First-principles data

Formula	Space group	Theory	Result
Zn3Ta2O8	C2/c	r2SCAN, quasi-harmonic to first order, at constant pressure, with the electrons' part, if any	constant-pressure heat capacity C_p at 300 K computed with the r2SCAN functional 254 J/(mol K)
VAl	P21/m	r²SCAN	energy above the convex hull 0.0 meV per atom; cohesive energy per atom 4.48 eV per atom; electronic density of states at the Fermi level N(E_F) 0.05 per eV per atom; bare linear specific-heat coefficient γ_b 0.22 mJ/(mol K²); density 4.41 g cm⁻³